{"formula": "PbB2SnO6", "sg": "R-3", "xc": "PBEsol", "cell volume V (hexagonal axes) [Å³]": 362.7, "number of atoms in the cell": 30, "volume per atom [Å³]": 12.09}
{"formula": "tetragonal VCo5Cu2", "sg": "I4/mmm", "xc": "r2SCAN", "remark": "doubtful", "cell volume V [Å³]": 180.3, "number of atoms in the cell": 16, "volume per atom [Å³]": 11.27}
{"formula": "trigonal Al5GaAs6", "sg": "P31m", "xc": "GFN1-xTB (tight binding)", "cell volume V [Å³]": 264.5, "number of formula units Z": 1, "volume per atom [Å³]": 22.04}
{"formula": "CsTiO2", "sg": "I-42d", "xc": "r2SCAN+U", "cell volume V [Å³]": 306.1, "number of formula units Z": 4}
{"formula": "Ba2LuHO3", "sg": "P4/nmm", "xc": "r2SCAN+rVV10", "cell volume V [Å³]": 254.1, "number of formula units Z": 2}
{"formula": "tetragonal BaSiOS2", "sg": "I-42m", "xc": "PBE", "cell volume V [Å³]": 1035, "number of formula units Z": 8}
{"formula": "Ir2CdAl", "sg": "P4/mmm", "xc": "PBEsol", "cell volume V [Å³]": 59.17, "number of formula units Z": 1}
{"formula": "monoclinic Mo4SSe3Te4", "sg": "Pm", "xc": "r2SCAN+rVV10", "cell volume V (12 atoms) [Å³]": 273.8}
{"formula": "monoclinic BeCl2", "sg": "P21/c", "xc": "r2SCAN+rVV10", "cell volume V (Z = 4) [Å³]": 247.0}
{"formula": "trigonal HgZnSSe", "sg": "P3m1", "xc": "LDA", "cell volume V [Å³]": 92.02, "number of atoms in the cell": 4}
{"formula": "Cd2Mg2SSe3", "sg": "P3m1", "xc": "rMS-RPBEl", "cell volume V [Å³]": 220.4, "number of formula units Z": 1}
{"formula": "Ba2InSbSe5", "sg": "Cmc21", "xc": "PBE", "cell volume V [Å³]": 1117, "number of atoms in the cell": 36}
{"formula": "hexagonal BeIn6Te4", "sg": "P63mc", "xc": "r2SCAN", "cell volume V [Å³]": 742.3, "number of atoms in the cell": 22}
{"formula": "tetragonal Y2MgAl", "sg": "P4/mmm", "xc": "MS1", "cell volume V [Å³]": 101.4, "number of atoms in the cell": 4}
{"formula": "trigonal AsP2S6", "sg": "P-31m", "xc": "PBEsol+D3(BJ)", "cell volume V (9 atoms) [Å³]": 155.6}
{"formula": "Zr2C", "sg": "P-3m1", "xc": "r2SCAN", "cell volume V [Å³]": 52.38, "number of atoms in the cell": 3}